Computed values

Q: What does r²SCAN give for PbIn2S4 in Cmcm?
A: The calculated electronic band gap is 0.7 eV.

Q: What does r2SCAN + SOC give for n-type carriers in Ba3(PSe4)(PO4) in P-1, No. 2?
A: The thermopower at 300 K for a doping level of 1e+18 cm⁻³ is -502 μV K⁻¹, the thermopower at 300 K for a doping level of 1e+19 cm⁻³ is -309 μV K⁻¹, the thermopower at 300 K for a doping level of 1e+20 cm⁻³ is -139 μV K⁻¹ and the thermopower at 300 K for a doping level of 1e+21 cm⁻³ is -12 μV K⁻¹.

Task: estimate the r²SCAN result for La4O4BrCl3 in P4mm.
Answer: atomic volume 20 A^3/atom

Task: estimate the r²SCAN result for Ag3AsO4 (silver arsenate) in R3c, No. 161.
Answer: static relative permittivity 17